compound; space group; functional; result
LaMg2Sn2; #123; r2SCAN; "5p-projected electron count per Sn site in the occupied bands 3.4; band center ε_5p − E_F of occupied Sn states -2.59 eV"
O4PdSb; #30; r2SCAN; "2p-projected electron count per O site in the occupied bands 5.0; band center ε_2p − E_F of occupied O states -4.37 eV"
C8H12Ag2FeN4O2S2; #14; r²SCAN+rVV10; "2p-projected electron count per O site in the occupied bands 4.8; VBM-referenced center of mass of the occupied O 2p partial DOS -4.69 eV; 2p-projected electron count per N site in the occupied bands 3.7; VBM-referenced center of mass of the occupied N 2p partial DOS -5.14 eV; 1s-projected electron count per H site in the occupied bands 0.6; VBM-referenced center of mass of the occupied H 1s partial DOS -6.59 eV"
Cs3Y2BiTe6; C2/m; r²SCAN+rVV10; "5p-projected electron count per Cs site in the occupied bands 6.0; VBM-referenced center of mass of the occupied Cs 5p partial DOS -8.49 eV; 4d-projected electron count per Y site in the occupied bands 1.8; 6s-projected electron count per Bi site in the occupied bands 2.0; VBM-referenced center of mass of the occupied Bi 6s partial DOS -10.24 eV; 6p-projected electron count per Bi site in the occupied bands 2.4"
FeGeRu4Zn2; #123; r2SCAN; "3d-projected electron count per Fe site in the occupied bands 6.5; band center ε_3d − E_F of occupied Fe states -3.35 eV; 4d-projected electron count per Ru site in the occupied bands 7.6; band center ε_4d − E_F of occupied Ru states -2.30 eV; 3d-projected electron count per Zn site in the occupied bands 9.9; band center ε_3d − E_F of occupied Zn states -7.14 eV"
SSe2Zr; #11; r²SCAN+rVV10; "4d-projected electron count per Zr site in the occupied bands 2.7; 4p-projected electron count per Se site in the occupied bands 4.2; VBM-referenced center of mass of the occupied Se 4p partial DOS -2.71 eV; 3p-projected electron count per S site in the occupied bands 4.7; VBM-referenced center of mass of the occupied S 3p partial DOS -2.63 eV"
BiLa5Sn2; #140; r2SCAN; "5p-projected electron count per Sn site in the occupied bands 2.8; band center ε_5p − E_F of occupied Sn states -1.71 eV; 6s-projected electron count per Bi site in the occupied bands 1.6; band center ε_6s − E_F of occupied Bi states -10.86 eV; 6p-projected electron count per Bi site in the occupied bands 3.7; band center ε_6p − E_F of occupied Bi states -2.46 eV"
KTl3Cl4; Cmmm; r²SCAN+rVV10; "3p-projected electron count per K site in the occupied bands 6.0; VBM-referenced center of mass of the occupied K 3p partial DOS -12.64 eV; 6s-projected electron count per Tl site in the occupied bands 1.9; VBM-referenced center of mass of the occupied Tl 6s partial DOS -3.74 eV; 6p-projected electron count per Tl site in the occupied bands 0.8; 3p-projected electron count per Cl site in the occupied bands 5.5"
HfTi4Zn; #123; r2SCAN; "5d-projected electron count per Hf site in the occupied bands 3.3; band center ε_5d − E_F of occupied Hf states -1.51 eV; 3d-projected electron count per Ti site in the occupied bands 2.9; band center ε_3d − E_F of occupied Ti states -1.28 eV; 3d-projected electron count per Zn site in the occupied bands 9.9; band center ε_3d − E_F of occupied Zn states -7.30 eV"
C12H10CoN2O6; #15; r²SCAN+rVV10; "2p-projected electron count per N site in the occupied bands 3.3; VBM-referenced center of mass of the occupied N 2p partial DOS -5.24 eV; 1s-projected electron count per H site in the occupied bands 0.5; VBM-referenced center of mass of the occupied H 1s partial DOS -7.19 eV; 3d-projected electron count per Co site in the occupied bands 7.2; VBM-referenced center of mass of the occupied Co 3d partial DOS -1.84 eV"
Cl6CsMgRu; #149; r²SCAN+rVV10; "5p-projected electron count per Cs site in the occupied bands 6.0; VBM-referenced center of mass of the occupied Cs 5p partial DOS -7.76 eV; 4d-projected electron count per Ru site in the occupied bands 6.5; VBM-referenced center of mass of the occupied Ru 4d partial DOS -2.26 eV; 3p-projected electron count per Cl site in the occupied bands 5.5; VBM-referenced center of mass of the occupied Cl 3p partial DOS -3.29 eV"
Ag2B2MnO6; #148; r²SCAN+U; "2p-projected electron count per O site in the occupied bands 5.0; VBM-referenced center of mass of the occupied O 2p partial DOS -3.79 eV"
Zr5FeSn3; P63/mcm; r2SCAN; "4d-projected electron count per Zr site in the occupied bands 3.2; band center ε_4d − E_F of occupied Zr states -1.68 eV; 3d-projected electron count per Fe site in the occupied bands 6.7; band center ε_3d − E_F of occupied Fe states -2.22 eV; 5s-projected electron count per Sn site in the occupied bands 1.3; band center ε_5s − E_F of occupied Sn states -7.78 eV"
In6Ga8Sn; R-3; r2SCAN; "5s-projected electron count per In site in the occupied bands 1.1; band center ε_5s − E_F of occupied In states -5.09 eV; 5p-projected electron count per In site in the occupied bands 1.7; band center ε_5p − E_F of occupied In states -3.72 eV; 4s-projected electron count per Ga site in the occupied bands 1.2; band center ε_4s − E_F of occupied Ga states -5.89 eV"
Ga5La2Zn3; #115; r2SCAN; "5d-projected electron count per La site in the occupied bands 2.4; band center ε_5d − E_F of occupied La states -2.35 eV; 4f-projected electron count per La site in the occupied bands 0.2; band center ε_4f − E_F of occupied La states -1.58 eV; 3d-projected electron count per Zn site in the occupied bands 9.9; band center ε_3d − E_F of occupied Zn states -7.51 eV"
Hf2ZrB6; P6/mmm; r2SCAN; "5d-projected electron count per Hf site in the occupied bands 3.0; band center ε_5d − E_F of occupied Hf states -4.32 eV; 4d-projected electron count per Zr site in the occupied bands 3.0; band center ε_4d − E_F of occupied Zr states -3.80 eV; 2p-projected electron count per B site in the occupied bands 2.5; band center ε_2p − E_F of occupied B states -5.21 eV"